Calculated properties

r2SCAN gives SrCa₂Zn₉ (space group R3̄m) an energy above hull of 21 meV/atom, a cohesive energy of 1.87 eV/atom, a states at Fermi level of 0.38 per eV per atom, an unenhanced Sommerfeld coefficient of 10.8 mJ/(mol K²) and a density of 5.54 g/cm³.

r2SCAN+U gives ZnNi₂IrO₆ (space group R3) an isochoric heat capacity (50 K) of 24 J/(mol K), an isochoric heat capacity (100 K) of 72 J/(mol K), an isochoric heat capacity (200 K) of 150 J/(mol K), an isochoric heat capacity (298 K) of 191 J/(mol K), an isochoric heat capacity (600 K) of 232 J/(mol K) and an isochoric heat capacity (1000 K) of 243 J/(mol K).